DFT results

* LiHo(CN2)2 (C2/c): r²SCAN+rVV10 (remark: 4f moments left out) magnetic moment 0.00 μB per formula unit